1. NaTaN2 in Fd-3m, No. 227: r2SCAN+rVV10 magnetic moment 0.00 μB per formula unit
2. C26H20CoN10S2 in C2/m: r2SCAN+rVV10 net magnetic moment 0.00 μB/formula unit
3. PbRhF6 in R-3, No. 148: LDA (remark: another spin order may be lower) total magnetic moment per formula unit 0.95 Bohr magnetons
4. In2SiTe in I-42d: HSE06+D3 net magnetic moment 0.00 μB per formula unit
5. CaZnSnN2 in Pbcn, No. 60: r2SCAN magnetic moment 0.00 μB/formula unit
6. ZrNH in P2_1/m, No. 11: r2SCAN total magnetic moment 0.00 μB per formula unit
7. Sr3Co2MoO9 in P6_3/mmc, No. 194: PBE+U total spin moment 0.00 μB/formula unit
8. FeCoNi in P3m1, No. 156: PBEsol (remark: another spin order may be lower) total spin moment 4.65 μB per formula unit
9. KMnO2 in Pmma: r2SCAN+U+rVV10 net magnetic moment 0.00 μB per formula unit
10. NbNi14Ge in P4/mmm, No. 123: r2SCAN total magnetic moment per formula unit 0.00 Bohr magnetons
11. Mn2Pt5In in Pbam, No. 55: r2SCAN total magnetization 9.27 μB per formula unit
12. BaLa2FeO6 in R-3, No. 148: r2SCAN (remark: doubtful; another spin order may be lower) total spin moment per formula unit 2.0 μB